According to r2SCAN+rVV10, beta-CdIn2Se4 (I-4) has a total spin moment of 0.00 μB per formula unit.

According to r2SCAN, As2Ba3O2Zn2 (R-3m) has a total spin moment per formula unit of 0.00 μB.

At the PBEsol level, zircon-type CrO4Sm shows a net moment per formula unit of 6.00 μB.

At the HSE06 level, Cu2O8SSe (Amm2) (remark: another spin order may be lower) shows a magnetic moment of 2.00 μB/formula unit.